Calculated properties

We ran r²SCAN+rVV10 on cubic Cs2PtI6 (cesium hexaiodoplatinate) (space group Fm-3m) and found that its unit cell volume is 1454 Å³ and its number of atoms in the cell is 36.
When NiAuSn4 (space group P4/mmm) is calculated with PBEsol, the unit cell volume is 133.8 Å³, the number of atoms in the cell is 6 and the volume per atom is 22.30 Å³.